Simulation summary

Crystal & Symmetry & Functional & Result \\
\hline
Mn$_3$Ru$_5$OsSn$_3$ & No. 156 & r2SCAN & unit-cell volume 179.6 Å³; number of atoms in the cell 12 \\
AlNF & No. 12 & sX-LDA & unit-cell volume (12 atoms) 231.6 Å³; volume per atom 19.30 Å³ \\
K2NiF4-type Eu$_2$TiO$_4$ & - & r2SCAN+rVV10 & unit-cell volume (Z = 2) 183.8 Å³ \\
ScInSe$_3$ & No. 11 & PBEsol & unit-cell volume 266.7 Å³; number of formula units Z 2 \\
Cs3Fe2Cl9 & P-3m1 & r2SCAN+U & unit-cell volume (14 atoms) 401.7 Å³ \\
Rb$_2$Sc$_2$Bi$_2$Se & No. 139 & optPBE-vdW & unit-cell volume 495.8 Å³; number of atoms in the cell 14; volume per atom 35.41 Å³ \\
Sr2NiP2 & C2/m & r2SCAN & unit-cell volume 446.6 Å³; number of atoms in the cell 20 \\
BaZrO$_3$ & No. 194 & SevenNet-l3i5 (machine-learned potential) & unit-cell volume 479.6 Å³; number of atoms in the cell 30 \\
Zr$_2$Ti$_3$Ge$_4$ & No. 62 & r2SCAN & unit-cell volume (36 atoms) 614.2 Å³ \\
NaLiTe$_2$ & No. 194 & MACE-MPA-0 (machine-learned potential) & unit-cell volume 243.0 Å³; number of formula units Z 2; volume per atom 30.37 Å³ \\
Al$_4$Sb$_3$As & No. 215 & r2SCAN+rVV10 & unit-cell volume 219.8 Å³; number of formula units Z 1 \\
Ag2CuGeTe4 & I-42m & LDA & unit-cell volume (16 atoms) 450.7 Å³ \\
Si$_2$CGe & No. 160 & r2SCAN+rVV10 & unit-cell volume (hexagonal axes) 180.9 Å³; number of atoms in the cell 12 \\
Mn$_2$AlB$_2$ MAB phase & No. 65 & PBEsol & unit-cell volume (Z = 2) 88.31 Å³ \\
Ca$_5$Ga$_2$Ge & No. 140 & r2SCAN & unit-cell volume 905.6 Å³; number of formula units Z 4 \\
Zr$_8$CoPd$_8$Pb$_7$Bi & No. 160 & r2SCAN & unit-cell volume (hexagonal axes, 75 atoms) 1623 Å³ \\